DFT results

As2In3P [No. 119] by PET-MAD-S 1.6+D3(BJ) (machine-learned potential) → conventional cell volume (Z = 2) 325.1 Å³, volume per atom 27.09 Å³